Calculated properties

With r2SCAN, we obtain for monoclinic Al3Cu2Ca2 (space group C2/m) a Drude plasma energy ħΩ_p of 4.66 eV, a root-mean-square Fermi velocity of 6.47 ×10⁵ m/s, a λ × ρ0 of 16.4 ×10⁻¹⁶ Ω m², a lowest free-carrier plasma energy of 4.01 eV, a largest principal value of ωp of 5.01 eV and an electrical resistivity times electron mean free path (ρ·λ) for transport along the best axis of 14.4 ×10⁻¹⁶ Ω m². With r2SCAN, we obtain for orthorhombic Cu3MgSi2 (space group Immm) a Drude plasma energy ħΩ_p of 5.53 eV, a root-mean-square Fermi velocity of 7.71 ×10⁵ m/s, a λ × ρ0 of 12.8 ×10⁻¹⁶ Ω m², a lowest free-carrier plasma energy of 4.95 eV, a largest principal value of ωp of 6.43 eV and an electrical resistivity times electron mean free path (ρ·λ) for transport along the best axis of 9.62 ×10⁻¹⁶ Ω m². Calculations on monoclinic Pt4Ni3Cr2 (space group C2/m) with r2SCAN yield a Drude plasma energy ħΩ_p of 2.67 eV, a root-mean-square Fermi velocity of 2.04 ×10⁵ m/s, a λ × ρ0 of 15.4 ×10⁻¹⁶ Ω m², a lowest free-carrier plasma energy of 2.26 eV, a largest principal value of ωp of 3.25 eV and an electrical resistivity times electron mean free path (ρ·λ) for transport along the best axis of 11.7 ×10⁻¹⁶ Ω m². With r2SCAN, we obtain for tetragonal Fe4VHf5 (space group P4/mmm) a Drude plasma energy ħΩ_p of 2.91 eV, a root-mean-square Fermi velocity of 4.01 ×10⁵ m/s, a λ × ρ0 of 25.4 ×10⁻¹⁶ Ω m², a lowest free-carrier plasma energy of 1.55 eV, a largest principal value of ωp of 3.39 eV and an electrical resistivity times electron mean free path (ρ·λ) for transport along the best axis of 19.1 ×10⁻¹⁶ Ω m². With r2SCAN, we obtain for tetragonal Al2Ga2Eu (space group I4/mmm) a Drude plasma energy ħΩ_p of 3.80 eV, a root-mean-square Fermi velocity of 6.02 ×10⁵ m/s, a λ × ρ0 of 22.7 ×10⁻¹⁶ Ω m², a lowest free-carrier plasma energy of 3.02 eV, a largest principal value of ωp of 4.14 eV and an electrical resistivity times electron mean free path (ρ·λ) for transport along the best axis of 20.5 ×10⁻¹⁶ Ω m². Calculations on tetragonal LuCaLi2F8 (space group I-4) with r2SCAN yield a Drude plasma energy ħΩ_p of 0.78 eV, a root-mean-square Fermi velocity of 0.58 ×10⁵ m/s, a λ × ρ0 of 49.4 ×10⁻¹⁶ Ω m², a lowest free-carrier plasma energy of 0.64 eV, a largest principal value of ωp of 0.84 eV and an electrical resistivity times electron mean free path (ρ·λ) for transport along the best axis of 42.1 ×10⁻¹⁶ Ω m². With r2SCAN, we obtain for rhombohedral Be9Mo2Hf (space group R-3m) a Drude plasma energy ħΩ_p of 2.11 eV, a root-mean-square Fermi velocity of 4.52 ×10⁵ m/s, a λ × ρ0 of 51.8 ×10⁻¹⁶ Ω m², a lowest free-carrier plasma energy of 2.04 eV, a largest principal value of ωp of 2.15 eV and an electrical resistivity times electron mean free path (ρ·λ) for transport along the best axis of 48.8 ×10⁻¹⁶ Ω m². With r2SCAN, we obtain for orthorhombic Au9Pd4Mg11 (space group Cmmm) a Drude plasma energy ħΩ_p of 5.53 eV, a root-mean-square Fermi velocity of 8.28 ×10⁵ m/s, a λ × ρ0 of 14.2 ×10⁻¹⁶ Ω m², a lowest free-carrier plasma energy of 5.12 eV, a largest principal value of ωp of 6.24 eV and an electrical resistivity times electron mean free path (ρ·λ) for transport along the best axis of 11.1 ×10⁻¹⁶ Ω m².